compound  symmetry  functional  result
gallium(III) phosphate  I-4, #82  DFT-PBEsol  cell volume (Z = 2) 180.8 Å³
PtRu2  Immm, #71  DFT-r2SCAN  cell volume 84.60 Å³; number of formula units Z 2
Mo3Zn  Pm-3n  DFT-HSE06  volume of the unit cell 118.7 Å³; number of formula units Z 2
CdMg3O4  P-6m2, #187  DFT-PBEsol  conventional cell volume 99.30 Å³; number of formula units Z 1
B2 BeRh  -  DFT-r2SCAN  cell volume 21.12 Å³; number of formula units Z 1
Ho3Pt4Al4  Immm  r²SCAN+rVV10  unit cell volume (22 atoms) 407.0 Å³
Pb2CdS3  P-3m1  DFT-PBE  unit cell volume 296.8 Å³; number of formula units Z 2
S10SrY11Zn2  P4/nmm, #129  DFT-r2SCAN  unit cell volume (Z = 2) 1065 Å³; volume per atom 22.19 Å³
Fe3Sn  Fm-3m  rSCAN  unit cell volume 218.6 Å³; number of formula units Z 4; volume per atom 13.66 Å³
Ni4Si4Zr3  Immm, #71  DFT-r2SCAN  cell volume V 311.4 Å³; number of atoms in the cell 22
Al2MgS2Te2  R-3m, #166  HSE06+D3  volume of the unit cell (hexagonal axes) 519.1 Å³; number of formula units Z 3; volume per atom 24.72 Å³
La3Sb2Se3  I4/mmm, #139  DFT-r2SCAN  unit cell volume 469.0 Å³; number of atoms in the cell 16; volume per atom 29.31 Å³
Ba2Al2Ge3  C2/m  DFT-r2SCAN  conventional cell volume (28 atoms) 774.5 Å³
Ca2GeN4Sn  I-4, #82  DFT-PBEsol  volume of the unit cell (16 atoms) 228.2 Å³
CsK2As  Fm-3m  DFT-HSE06  unit-cell volume (16 atoms) 577.3 Å³; volume per atom 36.08 Å³
cubic Laves phase LaRh2  -  DFT-r2SCAN  cell volume (24 atoms) 447.9 Å³